r2SCAN run on beta-YbAlB4 (remark: metallic, and in good metals electrons carry most of the heat) finished: Pugh's ratio B/G = 1.10, longitudinal sound velocity v_L = 7.55 km s⁻¹, transverse sound velocity = 4.84 km s⁻¹, mean sound velocity v_m = 5.31 km s⁻¹, Θ_D = 737 K, κ_L,min = 2.1 W m⁻¹ K⁻¹
r2SCAN run on Ba4MgGe2N6 (space group Fddd) finished: Pugh's ratio B/G = 2.68, longitudinal sound velocity v_L = 4.49 km s⁻¹, transverse sound velocity = 2.24 km s⁻¹, mean sound velocity v_m = 2.52 km s⁻¹, Θ_D = 283 K, κ_L,min = 0.71 W m⁻¹ K⁻¹
r2SCAN run on Ti3Cu4In2 (space group P-3m1) (remark: metallic, and in good metals electrons carry most of the heat) finished: Pugh's ratio B/G = 2.19, longitudinal sound velocity v_L = 5.14 km s⁻¹, transverse sound velocity = 2.74 km s⁻¹, mean sound velocity v_m = 3.06 km s⁻¹, Θ_D = 367 K, κ_L,min = 0.96 W m⁻¹ K⁻¹
r2SCAN run on KBiW2O8 (space group C2/c) finished: Pugh's ratio B/G = 2.66, longitudinal sound velocity v_L = 4.26 km s⁻¹, transverse sound velocity = 2.13 km s⁻¹, mean sound velocity v_m = 2.39 km s⁻¹, Θ_D = 297 K, κ_L,min = 0.82 W m⁻¹ K⁻¹
r2SCAN run on MnCoP2 (space group Pmc2_1) (remark: metallic, and in good metals electrons carry most of the heat) finished: Pugh's ratio B/G = 1.29, longitudinal sound velocity v_L = 7.29 km s⁻¹, transverse sound velocity = 4.50 km s⁻¹, mean sound velocity v_m = 4.97 km s⁻¹, Θ_D = 652 K, κ_L,min = 1.8 W m⁻¹ K⁻¹
r2SCAN+rVV10 run on Y3CuTe2 (space group C2/m) (remark: metallic, and in good metals electrons carry most of the heat) finished: Pugh's ratio B/G = 2.39, longitudinal sound velocity v_L = 4.05 km s⁻¹, transverse sound velocity = 2.10 km s⁻¹, mean sound velocity v_m = 2.35 km s⁻¹, Θ_D = 233 K, κ_L,min = 0.51 W m⁻¹ K⁻¹
r2SCAN run on Sc4AuC2Bi (space group P-6m2) (remark: metallic, and in good metals electrons carry most of the heat) finished: Pugh's ratio B/G = 1.96, longitudinal sound velocity v_L = 4.93 km s⁻¹, transverse sound velocity = 2.72 km s⁻¹, mean sound velocity v_m = 3.03 km s⁻¹, Θ_D = 345 K, κ_L,min = 0.85 W m⁻¹ K⁻¹
r2SCAN+U run on Co3Cr3Te2O16 (space group Cm) finished: Pugh's ratio B/G = 1.66, longitudinal sound velocity v_L = 6.63 km s⁻¹, transverse sound velocity = 3.83 km s⁻¹, mean sound velocity v_m = 4.25 km s⁻¹, Θ_D = 574 K, κ_L,min = 1.6 W m⁻¹ K⁻¹
r2SCAN run on TiS (space group Pnma) (remark: metallic, and in good metals electrons carry most of the heat) finished: Pugh's ratio B/G = 1.62, longitudinal sound velocity v_L = 7.41 km s⁻¹, transverse sound velocity = 4.31 km s⁻¹, mean sound velocity v_m = 4.78 km s⁻¹, Θ_D = 575 K, κ_L,min = 1.5 W m⁻¹ K⁻¹
r2SCAN run on AgMn3Sn2S8 (space group R3m) (remark: metallic, and in good metals electrons carry most of the heat) finished: Pugh's ratio B/G = 3.92, longitudinal sound velocity v_L = 4.62 km s⁻¹, transverse sound velocity = 2.02 km s⁻¹, mean sound velocity v_m = 2.28 km s⁻¹, Θ_D = 245 K, κ_L,min = 0.63 W m⁻¹ K⁻¹
r2SCAN run on Ca3RuO6 (space group R-3) (remark: metallic, and in good metals electrons carry most of the heat) finished: Pugh's ratio B/G = 2.57, longitudinal sound velocity v_L = 6.73 km s⁻¹, transverse sound velocity = 3.40 km s⁻¹, mean sound velocity v_m = 3.82 km s⁻¹, Θ_D = 475 K, κ_L,min = 1.3 W m⁻¹ K⁻¹
r2SCAN run on Ca5Sn2P6 (space group Pbam) finished: Pugh's ratio B/G = 1.71, longitudinal sound velocity v_L = 5.30 km s⁻¹, transverse sound velocity = 3.04 km s⁻¹, mean sound velocity v_m = 3.38 km s⁻¹, Θ_D = 349 K, κ_L,min = 0.76 W m⁻¹ K⁻¹